{"compound": "Zr3ZnAl3Ge2", "space_group": "P-62m", "method": "r2SCAN meta-GGA", "cell volume [Å³]": 156.0, "number of atoms in the cell": 9}
{"compound": "tetragonal Li4OBr2", "space_group": "I4/mmm, No. 139", "method": "PET-MAD-S 1.6 (machine-learned potential)", "cell volume (14 atoms) [Å³]": 211.0}
{"compound": "hexagonal LuAgMgTe3", "space_group": "P6_3mc, No. 186", "method": "r2SCAN meta-GGA", "cell volume (Z = 2) [Å³]": 382.8, "volume per atom [Å³]": 31.90}
{"compound": "Zn3SeTe2", "space_group": "C222", "method": "MACE-MPA-0 (machine-learned potential)", "cell volume [Å³]": 665.0, "number of formula units Z": 4, "volume per atom [Å³]": 27.71}
{"compound": "rock-salt ZnTe", "method": "DFT (PBEsol)", "cell volume [Å³]": 181.5, "number of formula units Z": 4, "volume per atom [Å³]": 22.69}
{"compound": "Pt2AuCu2Pd3", "space_group": "C2/m", "method": "r2SCAN meta-GGA", "cell volume (Z = 2) [Å³]": 234.4}
{"compound": "cubic LaSrMg4", "space_group": "F-43m, No. 216", "method": "SCAN", "cell volume (24 atoms) [Å³]": 709.7}
{"compound": "rhombohedral CoPd", "space_group": "R-3m, No. 166", "method": "DFT (PBEsol)", "cell volume (hexagonal axes) [Å³]": 76.92, "number of formula units Z": 3}
{"compound": "Heusler ScAg2In", "method": "DFT (PBE)", "cell volume [Å³]": 315.3, "number of atoms in the cell": 16}
{"compound": "trigonal Be3ZnS3Se", "space_group": "P3m1, No. 156", "method": "SevenNet-0+D3(BJ) (machine-learned potential)", "cell volume (Z = 1) [Å³]": 127.7}
{"compound": "trigonal CuZnO2", "space_group": "P3m1, No. 156", "method": "RPBE", "cell volume [Å³]": 50.48, "number of formula units Z": 1, "volume per atom [Å³]": 12.62}
{"compound": "triclinic Mn7(HPO4)4(PO4)2", "space_group": "P-1, No. 2", "method": "r2SCAN+U", "cell volume (Z = 1) [Å³]": 453.1}
{"compound": "CsCaUBr6", "space_group": "P-31c", "method": "r2SCAN+U", "cell volume (18 atoms) [Å³]": 790.9}
{"compound": "LaCuOTe", "space_group": "P4/nmm", "method": "r2SCAN+rVV10", "cell volume [Å³]": 160.9, "number of formula units Z": 2, "volume per atom [Å³]": 20.11}
{"compound": "triclinic NiGa3(NO2)4(NO3)16", "space_group": "P1, No. 1", "method": "r2SCAN+rVV10", "cell volume (Z = 1) [Å³]": 968.8, "volume per atom [Å³]": 12.11}
{"compound": "orthorhombic InS", "space_group": "Pnnm, No. 58", "method": "HSE06 hybrid DFT", "cell volume [Å³]": 203.3, "number of formula units Z": 4, "volume per atom [Å³]": 25.41}
{"compound": "tetragonal PdAl5", "space_group": "I4/mcm, No. 140", "method": "HSE06 hybrid DFT", "cell volume [Å³]": 404.2, "number of atoms in the cell": 24, "volume per atom [Å³]": 16.84}
{"compound": "cubic Pa3Co20B6", "space_group": "Fm-3m, No. 225", "method": "r2SCAN meta-GGA", "cell volume [Å³]": 1238, "number of formula units Z": 4}
{"compound": "monoclinic TaB2F8", "space_group": "C2/m, No. 12", "method": "HSE06+D3(BJ)", "cell volume [Å³]": 306.9, "number of atoms in the cell": 22}
{"compound": "monoclinic Ca4MgZnO6", "space_group": "C2/m, No. 12", "method": "MACE-MPA-0 (machine-learned potential)", "cell volume [Å³]": 303.2, "number of formula units Z": 2}
{"compound": "triclinic NaTePO5", "space_group": "P-1, No. 2", "method": "r2SCAN meta-GGA", "cell volume [Å³]": 210.2, "number of atoms in the cell": 16}
{"compound": "CuSbS2", "space_group": "R-3m", "method": "PBEsol+SOC", "cell volume (hexagonal axes) [Å³]": 217.4, "number of formula units Z": 3}
{"compound": "trigonal Ag2Au4S3", "space_group": "P-3m1, No. 164", "method": "r2SCAN+rVV10", "cell volume (Z = 2) [Å³]": 443.0}
{"compound": "Ba5CuC2O2", "space_group": "C2/m", "method": "r2SCAN meta-GGA", "cell volume (120 atoms) [Å³]": 3571}